Computed values

BaHf(PO4)2 in C2/m, (11-2) surface, ending in O over O, O and PO; r²SCAN; computed E<sub>gap</sub> at the surface: 4.94 eV
BaSrAg2P2 in P-3m1, (0001) surface, ending in half a plane of Sr over AgP; r2SCAN+rVV10 (remark: The ionisation energy lies outside the usual range, so it may be wrong); computed E<sub>gap</sub> at the surface: 0.00 eV